[r2SCAN] orthorhombic PtSi (Pnma, No. 62), dilute Ag impurity (remark: it replaces Si): heat of solution at saturation = 0.08 eV, change of volume = 2.9 Å³ per solute atom
[r2SCAN] rocksalt HfN, dilute Se impurity (remark: it replaces N): heat of solution at saturation = 4.10 eV, change of volume = 15.6 Å³ per solute atom